First-principles data

IrMn3 (space group Pm-3m, #221) by r2SCAN+SOC => density of states within about 0.2 eV of the Fermi energy 0.903 states/eV per atom, largest atomic spin magnetic moment 3.940 μB, largest orbital moment magnitude on any atom 0.031 μB; vs experimental value: ordered moment 2.6 μB (L12 (AuCu3 type), for Mn)
SnAgGe2Te4 (space group P2/m, #10), +1.5% [010] uniaxial strain, lateral dimensions fixed by TM => density of states within about 0.2 eV of the Fermi energy 0.465 states/eV per atom
ZnPd2Pt5 (space group I4/mmm, #139) by hybrid DFT (HSE06) => density of states within about 0.2 eV of the Fermi energy 0.578 states/eV per atom
NbO (space group P-6m2, #187) by DFT (r2SCAN) => density of states within about 0.2 eV of the Fermi energy 0.479 states/eV per atom, ⟨v_F⟩ 6.512 10⁵ m/s
VMo2Se5Te (space group Cm, #8) by rVV10 => density of states within about 0.2 eV of the Fermi energy 0.342 states/eV per atom, spin polarization near the Fermi level -8.87 %, largest atomic spin magnetic moment 0.565 μB
LuCo4Au (space group F-43m) by optB86b-vdW+SOC (remark: doubtful) => density of states within about 0.2 eV of the Fermi energy 1.384 states/eV per atom
Y2SiSe (space group R-3m, #166) by optB88-vdW => density of states within about 0.2 eV of the Fermi energy 0.229 states/eV per atom, ⟨v_F⟩ 4.636 10⁵ m/s
ordered Ta0.6Nb0.4W (space group P2/m, #10), (110) face, 7.1 Å thick film by r2SCAN+SOC (remark: doubtful) => density of states within about 0.2 eV of the Fermi energy 0.869 states/eV per atom
CuIrZrMg (space group F-43m, #216) by WC => density of states within about 0.2 eV of the Fermi energy 0.666 states/eV per atom, ⟨v_F⟩ 4.128 10⁵ m/s
AlPdAg5 (space group P1, #1), under an applied pressure of 16 GPa by optPBE-vdW => density of states within about 0.2 eV of the Fermi energy 0.287 states/eV per atom
AuAs (space group Imma, #74), keeping the AuP lattice by OFR2 => density of states within about 0.2 eV of the Fermi energy 0.023 states/eV per atom
CoLaO3 (space group Imma, #74), keeping the LaAlO3 lattice by DFT (r2SCAN) => density of states within about 0.2 eV of the Fermi energy 0.274 states/eV per atom, spin polarization near the Fermi level -33.95 %, largest atomic spin magnetic moment 1.323 μB
Al7Ag (space group Fm-3m, #225) by vdW-DF3-opt1 => density of states within about 0.2 eV of the Fermi energy 0.308 states/eV per atom
SnInPd3Ni (space group P3m1, #156) by OFR2 => density of states within about 0.2 eV of the Fermi energy 0.471 states/eV per atom
MoZrHfTe6 (space group P3m1, #156) by r2SCAN-L => density of states within about 0.2 eV of the Fermi energy 0.405 states/eV per atom
Au2Ni (space group I4/mmm, #139) by DFT (r2SCAN) => density of states within about 0.2 eV of the Fermi energy 0.835 states/eV per atom, ⟨v_F⟩ 3.658 10⁵ m/s
Pt2CuLi (space group Pmmm), on the lattice of Pt2CuZn by LDA (VWN) => density of states within about 0.2 eV of the Fermi energy 0.824 states/eV per atom, ⟨v_F⟩ 3.614 10⁵ m/s
Sn2LaSb (space group P4/mmm, #123) by HSE12s => density of states within about 0.2 eV of the Fermi energy 0.497 states/eV per atom
C49 ZrSi2, under biaxial strain of -1% in the (010) plane by vdW-DF-cx => density of states within about 0.2 eV of the Fermi energy 0.255 states/eV per atom
Mn3CrMo2 (space group R-3m, #166), under biaxial strain of +0.5% in the (0001) plane by DFT-PBEsol => density of states within about 0.2 eV of the Fermi energy 1.465 states/eV per atom, strain energy per atom 0.823 meV/atom, half-trace of the in-plane stress tensor (compression negative) 2.323 GPa
PdFe7 (space group R-3m, #166) by hybrid DFT (HSE06) => density of states within about 0.2 eV of the Fermi energy 0.346 states/eV per atom, spin polarization near the Fermi level -34.27 %, largest atomic spin magnetic moment 3.336 μB
MgZrRuAg (space group P4mm) by DFT (LDA) => density of states within about 0.2 eV of the Fermi energy 0.558 states/eV per atom, ⟨v_F⟩ 4.039 10⁵ m/s
Pt3Rh (space group Pm-3m, #221), under biaxial strain of +2.4% in the (001) plane by DFT (r2SCAN) => density of states within about 0.2 eV of the Fermi energy 1.742 states/eV per atom, ⟨v_F⟩ 3.424 10⁵ m/s, strain energy per atom 14.50 meV/atom, half-trace of the in-plane stress tensor (compression negative) 5.941 GPa
Y2CoNi4Si3 (space group P-4m2), +2% uniaxial strain along [100] by LDA (VWN) => density of states within about 0.2 eV of the Fermi energy 0.863 states/eV per atom, spin polarization near the Fermi level -21.04 %, largest atomic spin magnetic moment 1.414 μB